[r2SCAN meta-GGA] MoO6PTl [Fddd, no. 70]: Tl RMS displacement per axis at 298 K = 0.175 Å, Mo RMS displacement per axis at 298 K = 0.090 Å, P RMS displacement per axis at 298 K = 0.083 Å, O RMS displacement per axis at 298 K = 0.126 Å